Within r²SCAN, the (100) facet of strontium lanthanum oxide (SrLa2O4) [#227] is found to have a surface energy γ of 0.8 J/m^2.
The (110) facet of SrCa2LaMnFeNb2O12 [#9] was studied in r²SCAN (remark: may be polar), where its surface energy γ equals 1.1 J/m^2.
The (331) facet of SrI2 (strontium iodide) [#225] was studied in r²SCAN, where its surface energy γ equals 0.2 J/m^2.
Within r²SCAN, the (021) facet of Na2TeO4 (sodium tellurate) [#55] is found to have a surface energy γ of 0.8 J/m^2.
Within r2SCAN+rVV10, the (111) facet of Sc3TiRh4BiTe3 [#215] (remark: may be polar) is found to have a surface energy γ of 1.7 J/m^2.
The (101) facet of zirconium niobium nitride (ZrNbN) [#129] (9.1 Å film) was studied in r²SCAN, where its surface energy γ equals 2.6 J/m^2.
Within r²SCAN, the (001) facet of rubidium manganese zinc arsenide (RbMnZnAs2) [#131] is found to have a surface energy γ of 0.3 J/m^2.
The (210) facet of CsCl-type iron rhodium was studied in r²SCAN, where its surface energy γ equals 2.4 J/m^2.
Within r2SCAN+rVV10, the (11-1) facet of thallium tin sulfide (Tl2Sn2S5) [#15] is found to have a surface energy γ of 0.3 J/m^2.
Within r2SCAN+rVV10, the (111) facet of ZnSnBi2 intermetallic [#122] is found to have a surface energy γ of 0.6 J/m^2.
The (11-20) facet of La3ZnGa2 intermetallic [#164] was studied in r²SCAN, where its surface energy γ equals 0.8 J/m^2.
Within r²SCAN, the (0001) surface of Cr2GeC MAX phase [P63/mmc] (ending in half a plane of Ge over Cr) is found to have a surface energy γ of 2.0 J/m^2.
The (11-20) facet of Cu3MoAsSe3 [#160] was studied in r²SCAN, where its surface energy γ equals 0.7 J/m^2.
The (001) surface of Ba2Au3 [Cmcm] (ending in Ba2Au3 over Ba2Au3) was studied in r²SCAN, where its surface energy γ equals 0.6 J/m^2.
The (11-20) surface of Sc2In3N5 [R3m] (5.2 Å film) was studied in GGA-PBEsol, where its surface energy γ equals 1.6 J/m^2.
Within r²SCAN, the (110) facet of zirconium tungsten oxide (ZrWO4) [#141] (7.0 Å film) is found to have a surface energy γ of 1.2 J/m^2.